cubic zirconium iron nitride (Zr3Fe3N) (Fd-3m, No. 227) | r2SCAN meta-GGA | cell volume V (Z = 16) 1682 Å³
tetragonal barium zirconium tin oxide (Ba2ZrSnO6) (P4/mmm, No. 123) | SevenNet-0 (machine-learned potential) | cell volume V (10 atoms) 150.5 Å³
monoclinic La4H3F9 (Cm, No. 8) | r2SCAN meta-GGA | cell volume V 432.8 Å³ | number of formula units Z 2
tetragonal Ir4Pd5 intermetallic (I4/mmm, No. 139) | r2SCAN meta-GGA | cell volume V (Z = 2) 268.3 Å³ | volume per atom 14.91 Å³
Ca2C (Fm-3m) | MS2 | cell volume V (Z = 4) 246.7 Å³
monoclinic iron cobalt boride (Fe2CoB2) (P2/m, No. 10) | r2SCAN meta-GGA | cell volume V (5 atoms) 44.41 Å³
monoclinic Y3Pt2Ga4 intermetallic (C2/m, No. 12) | r2SCAN meta-GGA | cell volume V (18 atoms) 360.7 Å³
tetragonal strontium ruthenium silicide (SrRuSi3) (I4mm, No. 107) | DFT (PBEsol) | cell volume V (Z = 2) 177.9 Å³
trigonal cobalt zirconium nickel silicide (CoZr3Ni2Si3) (P3m1, No. 156) | r2SCAN meta-GGA | cell volume V 148.7 Å³ | number of formula units Z 1
CuBiS2 (I-42d) | DFT (PBEsol) | cell volume V 376.3 Å³ | number of atoms in the cell 16
tetragonal Pb4GeTe5 (I4, No. 79) | r2SCAN meta-GGA | cell volume V 673.6 Å³ | number of atoms in the cell 20
cubic zirconium titanium nitride (ZrTi3N4) (Pm-3m, No. 221) | r²SCAN+rVV10 | cell volume V 81.52 Å³ | number of formula units Z 1 | volume per atom 10.19 Å³
cubic cesium strontium calcium chloride (Cs2SrCaCl6) (Fm-3m, No. 225) | r²SCAN+rVV10 | cell volume V 1325 Å³ | number of formula units Z 4
MgLu3Rh3Zn2 (Amm2) | r2SCAN meta-GGA | cell volume V (Z = 2) 332.6 Å³ | volume per atom 18.48 Å³
rhombohedral palladium diselenide (PdSe2) (R-3m, No. 166) | r²SCAN+rVV10 | cell volume V (hexagonal axes) 197.5 Å³ | number of formula units Z 3 | volume per atom 21.95 Å³
tetragonal Fe2Sr3O4Cl2 (I4/mmm, No. 139) | PET-OMat-S (machine-learned potential) | cell volume V (22 atoms) 377.9 Å³ | volume per atom 17.18 Å³
orthorhombic barium lanthanum indium selenide (BaLa2In2Se7) (Pbam, No. 55) | optB88-vdW | cell volume V 672.7 Å³ | number of formula units Z 2
cubic magnesium sulphide (MgS) (F-43m, No. 216) | r2SCAN meta-GGA | cell volume V (Z = 4) 181.5 Å³
W2MoC3 (Cm) | DFT (PBEsol) | cell volume V 246.5 Å³ | number of atoms in the cell 24
tetragonal calcium silver gallium telluride (Ca2AgGaTe4) (I-42m, No. 121) | r²SCAN+rVV10 | cell volume V 586.1 Å³ | number of atoms in the cell 16
tetragonal Nb4Ru5Al intermetallic (P4/mmm, No. 123) | r2SCAN meta-GGA | cell volume V 153.2 Å³ | number of formula units Z 1
trigonal SrMg5Bi4 intermetallic (P-3m1, No. 164) | DFT (PBEsol) | cell volume V 294.3 Å³ | number of formula units Z 1
LuZrTi4Co6 (I4/mmm) | PET-OMat-S (machine-learned potential) | cell volume V 342.2 Å³ | number of formula units Z 2
α-tin(II) pyrophosphate (P21/c, No. 14) | DFT (PBE) | cell volume V 360.2 Å³ | number of formula units Z 2
rhombohedral thallium tungsten chloride (Tl6WCl12) (R-3, No. 148) | r²SCAN+rVV10 | cell volume V (hexagonal axes) 1697 Å³ | number of atoms in the cell 57
VFeGa (I4mm) | HSEsol | cell volume V (6 atoms) 70.84 Å³ | volume per atom 11.81 Å³
monoclinic Pb4CaSe3S2 (Cm, No. 8) | PET-OMat-S (machine-learned potential) | cell volume V 564.9 Å³ | number of formula units Z 2
GaAl4N5 (R3m) | PET-OMAD-S+D3(BJ) (machine-learned potential) | cell volume V (hexagonal axes) 314.6 Å³ | number of formula units Z 3 | volume per atom 10.49 Å³
MgHgS2 (R-3m) | HSEsol | cell volume V (hexagonal axes) 284.2 Å³ | number of formula units Z 3
La3Hg2 (I4/mmm) | HSE06 hybrid DFT | cell volume V (10 atoms) 315.6 Å³ | volume per atom 31.56 Å³
orthorhombic SiCN2 (Pmn21, No. 31) | rev-vdW-DF2 | cell volume V (8 atoms) 72.13 Å³
trigonal cesium hydride (Cs2H) (P-3m1, No. 164) | r²SCAN+rVV10 | cell volume V (9 atoms) 470.5 Å³